DFT results

1. monoclinic La4In5Ge2 (P2/m, monoclinic): r²SCAN maximum ρλ over the transport axes 28.7 ×10⁻¹⁶ Ω m²
2. Zr11Co4Zn9 (Cmmm): r²SCAN Zr–Co nearest-neighbor distance 2.51 Å, first-neighbor distance r(Zn–Zn) 2.69 Å, Co–Zn nearest-neighbor distance 2.70 Å, Zr–Zn nearest-neighbor distance 2.84 Å
3. monoclinic Sr3Au4Zn2 (C2/m, monoclinic): r²SCAN 400–700 nm absorption cross section per volume of a sphere in water in the small-particle limit 26 μm²/μm³, 700–1350 nm absorption cross section per volume of a sphere in water in the small-particle limit 7.6 μm²/μm³
4. orthorhombic ordered Mg0.4Cd0.6S0.2Se0.8 (Imm2, orthorhombic): vdW-DF2 E_form -0.97 eV per atom